PET-OMat-S (machine-learned potential) predicts that Mn1 S2 Se2 Y2 in Imma has an E_f of -1.57 eV/atom.
r2SCAN predicts that Ge1 Mn1 in P4/mmm has an E_f of -0.03 eV/atom.
r2SCAN predicts that ordered Ta₂.₅Nb₂.₅Mn in Pmmm has an E_f of 0.06 eV/atom.
HSE06 gives S2 Se1 Sn3 in Cmcm (remark: doubtful: it includes the strain energy of another functional's geometry) an E_f of -0.35 eV/atom.
r2SCAN gives Ba2 Pb1 S3 in P-3m1 (P3m1 order with 17% unlike pairs) an E_f of -1.83 eV/atom.
r2SCAN predicts that B1 Nb1 Sn1 Ti1 in P-6m2 has an E_f of -0.54 eV/atom.
HSE06 predicts that Heusler TiRu₂Sn in Fm-3m has an E_f of -0.85 eV/atom.
TM predicts that Mg3 Ti2 in R-3m has an E_f of 0.06 eV/atom.
PBEsol+D3 predicts that In1 S1 in Pnnm (remark: doubtful: it relaxed to a cell whose proportions differ from the given one's by over 8%) has an E_f of -0.64 eV/atom. When it is measured, the formation enthalpy is -138.1 kJ/mol (298.15 K).
r2SCAN gives As2 Ca1 Cr1 in R-3m an E_f of -0.77 eV/atom.
HSEsol gives Ga2 O6 Sr3 in I4/mmm an E_f of -2.57 eV/atom.
r2SCAN predicts that Cl1 Pr1 Te1 in P4/nmm has an E_f of -2.29 eV/atom.
PET-OMAD-S (machine-learned potential) predicts that ordered Zr₀.₅Ti₁.₅Ge in I4mm has an E_f of -0.73 eV/atom.
r2SCAN+U+rVV10 gives Br6 Fe1 Np1 in P-31m an E_f of -1.32 eV/atom.
r2SCAN+rVV10 gives W2MoSe2S4 in P3m1 an E_f of -0.84 eV/atom.
revTPSS predicts that As1 Fe3 in Pm-3n has an E_f of -0.10 eV/atom.